Computed values

NiMo2B2H (space group P4/mbm) | DFT (r2SCAN) | volume of the unit cell (Z = 2) 106.4 Å³